DFT results

* tetragonal Ir19Al14Si28 (I4/mmm, tetragonal): r²SCAN mass density 8.74 g/cm³, E_coh 5.80 eV/atom, N(EF) 0.25 per eV per atom
* Y2Ru2Ga (Immm): r²SCAN Ga 4p electron count per atom (filled states) 2.2, centre of gravity of the occupied Ga 4p states with respect to the Fermi energy -2.76 eV
* monoclinic Ca2YHfBi4 (P2/m, monoclinic): r²SCAN+rVV10 ρλ along the worst axis 70.3 ×10⁻¹⁶ Ω m²
* rhombohedral BiAsSe3 (R3m, rhombohedral), at 3 GPa: r²SCAN+D3(BJ) min. optical phonon freq. at Γ (imag. as negative) 48.51 cm^-1